DFT results

Compound; Symmetry; System; Theory; Result
Cr(SO4)F; C2/c; at 600 K; r2SCAN+U; "frequency ω at which the normalized cumulative κ_L of 100 nm grains reaches 50% 98 cm^-1; frequency ω at which the normalized cumulative κ_L of 100 nm grains reaches 90% 408 cm^-1"
Sr2RhH7; C2/c, #15; -; r2SCAN shifted to the HSE06 gap; "energy at which direct absorption first reaches 1 per micrometre 3.99 eV; theoretical absorption edge offset above E_g 0.31 eV; energy at which direct absorption first reaches 10 per micrometre 4.46 eV; α at 589 nm (direct transitions only) 0.00 per μm; limiting efficiency of a 0.5-micrometre-thick solar cell based on the direct absorption spectrum 0.1 %"
HgBe2In2I6; P-1, #2; -; r2SCAN+rVV10; "In NQCC (absolute value) 182 MHz; position of the highest-frequency peak in the indium NQR spectrum 30.0 MHz"
(001)-oriented AgHg2InSe4 surface; Cm, #8; -; r2SCAN+rVV10; surface formation energy 0.4 J/m2
Y4TaN5; I4, #79; -; r2SCAN; B_0 168 GPa
Ta2NbSe2S4; P3m1, #156; -; r2SCAN+rVV10; "electric field gradient V_zz at Nb -7.93 ×10²¹ V/m²; asymmetry parameter η of the Nb EFG tensor 0.00; Nb NQCC (absolute value) 61.4 MHz; position of the highest-frequency peak in the niobium NQR spectrum 10.2 MHz"
HoCsSe2; R-3m, #166; -; HSE06; theoretical electronic band gap 2.6 eV
Ga3AlN4; Pm, #6; -; r2SCAN; "direction-averaged coefficient of linear thermal expansion (CLTE) at room temperature 3.6 ×10⁻⁶ K⁻¹; mean α_L (300–1000 K) 5.2 ×10⁻⁶ K⁻¹; full-QHA average linear expansion coefficient α at room temperature 3.7 ×10⁻⁶ K⁻¹; Gruneisen constant at room temperature 0.85; thermal pressure slope α_V·K_T at room temperature 2.1 MPa/K; zero-point volume expansion 0.72 % of volume"
K3Pu2SbTe6; C2/m; -; r2SCAN+rVV10; absolute local spin moment on Pu including SOC 4.80 Bohr magnetons
Th3Ni2B2C3; I4/mmm, #139; -; r2SCAN; theoretical band gap in the presence of spin-orbit coupling 0.00 eV
RbSrCrF6; Imma, #74; -; HSE06; maximum absolute local magnetic moment on Cr (atomic-sphere integration) 2.41 Bohr magnetons
Sc4HfAs5; Immm, #71; -; r2SCAN; "Hf–As nearest-neighbor distance 2.71 Å; Sc–As nearest-neighbor distance 2.71 Å"
Mg12Zn3MoTe16; I-42m; -; HSE06; theoretical electronic band gap 1.2 eV
Ca2RhPt3Ga4; P-4m2, #115; -; r2SCAN; "σ_abs/V for a small spherical nanoparticle in water at λ = 400–700 nm 23 μm²/μm³; σ_abs/V for a small spherical nanoparticle in water at λ = 700–1350 nm 4.9 μm²/μm³"
BaSr2SnCl8; Pmmm, #47; -; r2SCAN+rVV10; "electron effective mass m_n* (density of states) 2.4 m_e; N_c at room temperature 9.1e+19 per cm³; energy distance from the lowest conduction band to the next 0.20 eV; effective mass of a hole (m*_h) 2.2 m_e; DOS effective mass m*_DOS (holes) 3.5 m_e; effective valence band density of states (300 K) 1.6e+20 per cm³"
BaSr12Ca6; R-3; -; r2SCAN; theoretical electronic band gap 0.0 eV